First-principles data

Cd6Zn2Se5Te3 (space group P3m1) | GAM | conventional cell volume: 518.6 Å³ | number of formula units Z: 1
Hf3Zr (space group Pmm2) | r2SCAN meta-GGA | conventional cell volume: 90.54 Å³ | number of atoms in the cell: 4
double perovskite Ba2ScNbO6 (space group Fm-3m) | r2SCAN meta-GGA | conventional cell volume: 559.2 Å³ | number of atoms in the cell: 40
In4AsSb3 (space group I-42m) | r2SCAN meta-GGA | volume of the unit cell (16 atoms): 535.7 Å³
Ti3Mo2 intermetallic (space group R-3m) | HISS | conventional cell volume (hexagonal axes): 241.8 Å³ | number of atoms in the cell: 15 | volume per atom: 16.12 Å³
CuMgZnAlTe4 (space group I-4) | DFT (PBEsol) | unit cell volume (16 atoms): 458.2 Å³
Y2Ti2O3S3 (space group P-4m2) | MACE-MPA-0 (machine-learned potential) | unit cell volume (Z = 1): 177.6 Å³
ordered HgSe0.125Te0.875 (space group Pmm2) | DFT (PBEsol) | unit cell volume (16 atoms): 540.3 Å³
P4O6 (space group I-43m) | r2SCAN meta-GGA | conventional cell volume (20 atoms): 418.6 Å³
Ca3Ag intermetallic (space group Cmcm) | r2SCAN meta-GGA | cell volume V: 548.8 Å³ | number of atoms in the cell: 16 | volume per atom: 34.30 Å³
A15 Nb3Sn | PET-MAD-S 1.6 (machine-learned potential) | unit cell volume (Z = 2): 150.2 Å³
cubic antiperovskite La3AlN | DFT (PBEsol) | volume of the unit cell (5 atoms): 127.4 Å³
B2 NiAl (space group Pm-3m) | SCAN | conventional cell volume (Z = 1): 23.06 Å³
RaSi6N8 (space group Imm2) | r2SCAN meta-GGA | volume of the conventional unit cell (30 atoms): 364.2 Å³
GeSi4 (space group R3m) | PET-OMat-S (machine-learned potential) | volume of the conventional unit cell (hexagonal axes): 629.5 Å³ | number of atoms in the cell: 30
WRe2 intermetallic (space group Fmmm) | SevenNet-0 (machine-learned potential) | volume of the unit cell: 185.2 Å³ | number of atoms in the cell: 12
Sc2ZnAl intermetallic (space group Fm-3m) | rVV10 | conventional cell volume: 305.6 Å³ | number of formula units Z: 4
Ti4IrZn3 intermetallic (space group P4/mmm) | r2SCAN meta-GGA | conventional cell volume: 120.8 Å³ | number of formula units Z: 1 | volume per atom: 15.10 Å³
CoFe (space group P-6m2) | DFT (PBEsol) (remark: doubtful: a missing or small moment may come from starting with too little spin, or none) | volume of the conventional unit cell (2 atoms): 19.92 Å³
Fe4Br7F3 (space group P1) | r²SCAN+U+rVV10 | cell volume V: 332.5 Å³ | number of atoms in the cell: 14
Cu2SiTe3 (space group Cmc21) | r2SCAN meta-GGA | conventional cell volume: 624.1 Å³ | number of atoms in the cell: 24 | volume per atom: 26.00 Å³
Ag2GeTe3 (space group Cmc21) | DFT (PBEsol) | conventional cell volume (Z = 4): 727.4 Å³ | volume per atom: 30.31 Å³
Na4IrS4 (space group C2/m) | r2SCAN meta-GGA (remark: not the ground state) | conventional cell volume: 395.7 Å³ | number of formula units Z: 2
ordered GaP0.25As0.5Sb0.25 (space group P3m1) | DFT (PBEsol) | unit-cell volume: 187.5 Å³ | number of atoms in the cell: 8